First-principles data

cubic intermetallic Fe2MoAl (Fm-3m) | DFT-r2SCAN | proportion of the positive part of the thermal expansion coefficient α at 300 K cancelled by phonons with Grüneisen parameter γ < 0, from the r2SCAN functional: 0.00 % | fully quasi-harmonic mean linear thermal expansivity at T = 300 K computed with r2SCAN: 10.9 ×10⁻⁶ K⁻¹
tetragonal magnesium tantalum nitride MgTaN2 (I41/amd) | DFT-r2SCAN | proportion of the positive part of the thermal expansion coefficient α at 300 K cancelled by phonons with Grüneisen parameter γ < 0, from the r2SCAN functional: 0.00 % | fully quasi-harmonic mean linear thermal expansivity at T = 300 K computed with r2SCAN: 8.9 ×10⁻⁶ K⁻¹